Computed values

compound & space group & theory & remark & result \\
\hline
GaP3Y2 & I4/mmm, #139 & r2SCAN+rVV10 & - & unit cell volume 256.6 Å³; number of atoms in the cell 12 \\
ordered Zr0.25Ti0.75S2 & R-3m, #166 & HISS & - & unit cell volume (hexagonal axes, 36 atoms) 740.9 Å³ \\
Fe2MnO4 & Imma, #74 & HSE06 & - & cell volume 304.6 Å³; number of atoms in the cell 28 \\
wurtzite-derived N3PZn2 & - & r2SCAN & - & volume of the unit cell (Z = 4) 250.6 Å³ \\
Cu2ZnZrSSe3 & P1 & r2SCAN & - & cell volume V (Z = 1) 177.9 Å³ \\
TiO & P-62m & SevenNet-l3i5 (machine-learned potential) & - & cell volume 62.91 Å³; number of atoms in the cell 6 \\
HS2Ta & R3m, #160 & LDA & - & unit cell volume (hexagonal axes) 171.3 Å³; number of atoms in the cell 12 \\
Fe5NbZr4 & P4/mmm, #123 & r2SCAN & - & unit cell volume (Z = 1) 158.1 Å³ \\
Eu2H6Rh & Fm-3m, #225 & r2SCAN & - & unit cell volume 417.2 Å³; number of formula units Z 4; volume per atom 11.59 Å³ \\
Cd2GeTe4 & I-4, #82 & r2SCANh & - & volume of the unit cell (14 atoms) 471.0 Å³; volume per atom 33.64 Å³ \\
Ag3Sn & Pm-3m, #221 & BLYP & - & unit-cell volume 83.89 Å³; number of formula units Z 1 \\
Hf2SSe5Ti & P3m1, #156 & HSE06+D3(BJ) & - & cell volume 198.4 Å³; number of formula units Z 1; volume per atom 22.05 Å³ \\
O6TeW & P3, #143 & r2SCAN & - & volume of the unit cell 291.4 Å³; number of atoms in the cell 24 \\
ZrAuZn2 & F-43m & PET-OMAD-S (machine-learned potential) & - & unit cell volume (16 atoms) 264.6 Å³ \\
SrAgZn & P-62m & r2SCAN & - & volume of the unit cell (Z = 3) 222.1 Å³; volume per atom 24.68 Å³ \\
Ga2PdTe5Zn & P6_3/mmc, #194 & r2SCAN+rVV10 & - & unit-cell volume (18 atoms) 540.4 Å³ \\
N4Ti3V8Zr & I4mm, #107 & r2SCAN & - & unit cell volume 386.1 Å³; number of atoms in the cell 32 \\
Ca2LaPt2PdGa3 & Amm2 & PBEsol & - & unit cell volume (18 atoms) 358.6 Å³ \\
CoKMn2O6 & C2/m, #12 & r2SCAN+U & - & volume of the unit cell (Z = 2) 267.6 Å³ \\
B2DyFe3 & P6/mmm, #191 & PBEsol & - & volume of the unit cell (6 atoms) 63.39 Å³; volume per atom 10.57 Å³ \\
GaInO3 & Cm, #8 & MACE-MPA-0+D3(BJ) (machine-learned potential) & - & unit cell volume (Z = 4) 243.5 Å³ \\
In4P2AsSb & P-42m & GFN1-xTB (tight binding) & - & volume of the unit cell 229.2 Å³; number of atoms in the cell 8 \\
In2O6SnSr & R-3, #148 & HSE06 & - & volume of the conventional unit cell (hexagonal axes, 30 atoms) 465.3 Å³ \\
MoNbPt4 & Pmmm, #47 & HSE06 & - & cell volume V 91.56 Å³; number of atoms in the cell 6 \\
ordered Hf0.25Zr0.75O2 & I-42m, #121 & PBEsol & doubtful & unit cell volume 263.7 Å³; number of atoms in the cell 24; volume per atom 10.99 Å³ \\
Bi4PSc5 & Immm, #71 & PBEsol & - & unit cell volume 490.0 Å³; number of atoms in the cell 20 \\
CrVO4-type InO4P & - & SevenNet-l3i5 (machine-learned potential) & doubtful: it relaxed to a cell whose proportions differ from the given one's by over 8% & volume of the conventional unit cell (24 atoms) 331.7 Å³ \\
Ca2Cu3 & P-3m1, #164 & HSE06 & - & cell volume 122.6 Å³; number of atoms in the cell 5 \\
RuScTa2 & Immm, #71 & PET-OMat-S (machine-learned potential) & - & unit-cell volume 141.2 Å³; number of formula units Z 2; volume per atom 17.65 Å³ \\
Ti3Se2S4 & C2/m & rVV10 & - & volume of the unit cell (Z = 2) 370.8 Å³; volume per atom 20.60 Å³ \\
scheelite-type LaNaO8W2 & I-4, #82 & HSE06+D3 & - & unit cell volume 322.8 Å³; number of formula units Z 2 \\
B2Yb & P6/mmm, #191 & r2SCAN & - & volume of the unit cell 34.68 Å³; number of atoms in the cell 3; volume per atom 11.56 Å³ \\